Calculated properties

DFT (LDA) predicts that Zr3Tl in Pm-3n, cubic has a unit-cell volume (8 atoms) of 170.4 Å³.
DFT-r2SCAN predicts that ZnBeTe2 in Pca21 has a unit-cell volume (32 atoms) of 813.4 Å³ and a volume per atom of 25.42 Å³.
DFT-PBE predicts that SbAl2P3 in P3m1 has a unit-cell volume of 144.5 Å³, a number of atoms in the cell of 6 and a volume per atom of 24.08 Å³.
DFT-r2SCAN gives SrMgOTe in P3m1, trigonal a unit-cell volume of 99.08 Å³, a number of atoms in the cell of 4 and a volume per atom of 24.77 Å³.
DFT-PBEsol gives MgIn2Se4 in I-42m, tetragonal a unit-cell volume of 388.5 Å³ and a number of atoms in the cell of 14.
r2SCAN+rVV10 predicts that AlN in F-43m, cubic has a unit-cell volume of 83.17 Å³, a number of formula units Z of 4 and a volume per atom of 10.40 Å³.
WC predicts that Zr4CN3 in P4/mmm, tetragonal has a unit-cell volume (Z = 1) of 96.80 Å³.
DFT-r2SCAN gives Nd2Ti2O7 in Fd-3m, cubic a unit-cell volume (88 atoms) of 1101 Å³.